First-principles data

Formula, Space group, Method, Result
Ti2Zn, "P63/mmc, No. 194", DFT-LDA, unit-cell volume (6 atoms) 90.11 Å³
In2Al2As3P, "Fmm2, No. 42", DFT (PBE), unit-cell volume (32 atoms) 818.3 Å³
Pb3CdTe4, "P4/mmm, No. 123", r2SCAN meta-GGA, unit-cell volume 266.6 Å³; number of formula units Z 1
PbLa2Se4, "I-42d, No. 122", r²SCAN+rVV10, unit-cell volume (28 atoms) 755.7 Å³